Simulation summary

formula  space group  case  theory  remark  result  measured
MnBaP  P4/nmm  -  DFT-r2SCAN  -  net spin moment 0.00 μ_B/atom  -
Au2Ca5Na5O4  R-3m  -  DFT-r2SCAN  -  computed energy gap 0.00 eV  -
Cs2HfCl4F2  C2/m  -  r2SCAN, of the electrons alone, at long wavelengths  -  Δn 0.068; RI 1.594  -
Co2VTiSi2  P2_1/m  -  DFT-PBE  doubtful: the average over energy may be far from the value at the Fermi level itself, and can even change the other way  DOS near E_F (about ±0.4 eV) 0.725 states/eV per atom  -
rock-salt CaSe  Fm-3m  -  DFT (LDA)  -  B_0 58 GPa  bulk modulus 52 GPa (298 K, isothermal)
ordered TlI1.5Br0.5  P2_1/m  -  r2SCAN+rVV10  -  net spin moment 0.00 μ_B/atom  -
PtZrSi  F-43m  -  DFT-HSE06  -  computed lowest direct band-gap energy E_dir 2.544 eV  -
GaSeBr  P2_1/c  -  rev-vdW-DF2  -  ρ 4.52 g/cc; formation energy with respect to competing phases -31 meV per atom  GaSeBr (phase not stated): density 3.96 g/cm³
AgCuI2  P-4m2  temperature: 300  PET-OMAD, anharmonic (SCPH), static frequency at 300 K (on a structure that the potential relaxed and DFT didn't)  -  static SCPH frequency of the lowest zone-center optical mode at 300 K using an MLIP 34 cm^-1  -
ordered Sn0.5Ge0.5  P6_3mc  [0001] axis strained uniaxially by +1.2%  DFT-r2SCAN  -  DOS near E_F (about ±0.2 eV) 0.019 states/eV per atom; E(ε) − E(0) 1.493 meV per atom; longitudinal stress in uniaxial tension (+) or compression (−) 1.400 GPa  -
ZrSiS  P4/nmm  -  DFT-r2SCAN  -  ω_ln 29.9 meV; λ_ep⟨(ħω)²⟩ with the r²SCAN functional 120 meV²  -
SrSiF6  R-3m  -  PBEsol, Reuss's bound at 300 K  -  Reuss-averaged bulk modulus at 300 K (PBEsol) 53 GPa  -